Calculations on Bi2Te2Se (space group P21/m) with r²SCAN shifted to the HSE06 gap with spin–orbit coupling yield a RI (long-wavelength limit) of 5.55, a high-frequency dielectric constant of 30.8, a refractive index at 589 nm of 3.94, a long-wavelength Δn of 1.603, an optical birefringence at 589 nm of 1.409 and a direct absorption edge (α = 1 μm⁻¹) of 0.54 eV.